{"formula": "trigonal CsRe(PO₄)₂", "sg": "P3̄, No. 147", "xc": "DFT-r2SCAN", "Bader volume averaged over Cs sites [Å³]": 37.5, "Bader volume averaged over Re sites [Å³]": 10.1, "Bader volume averaged over P sites [Å³]": 2.9, "Bader volume averaged over O sites [Å³]": 16.0}